First-principles data

## P2PoRa2S5 (P-1)
r2SCAN+rVV10 results
weight loss as sulfur in the first decomposition step: 1.8 %

## B2HfTcTi (Pmc21)
r2SCAN results
phonon-limited electrical resistivity at 300 K in the lowest-resistivity direction: 7.30 uOhm cm
ρ_max/ρ_min over crystal directions: 3.82
r2SCAN electron-phonon resistivity at 77 K in the Ziman approximation: 1.04 uOhm cm
temperature coefficient of the phonon-limited resistivity at 300 K in r2SCAN: 0.443 % per K
τ_Drude (300 K, r2SCAN): 23.3 fs
intraband plasma energy at the r2SCAN level: 3.85 eV